DFT results

Na2YBiTeSe3 [Pm, monoclinic]; HSE06; mean Se–neighbor distance (6 nearest neighbors): 3.010 Å; mean Te–neighbor distance (6 nearest neighbors): 3.118 Å